crystal  symmetry  system  method  mean lattice thermal conductivity in grains of 20 nm at 300 K by the Boltzmann equation in a learned potential [W/(m K)]
Mg4ZnBeN4  P4/mmm  temperature: 300, grain: 20  Boltzmann equation in PET-MAD, on a structure that the potential relaxed and DFT didn't  9.00
aluminum(III) oxide (Al2O3)  No. 167  temperature: 300, grain: 20  Boltzmann equation in PET-MAD, on a structure that the potential relaxed and DFT didn't  12.01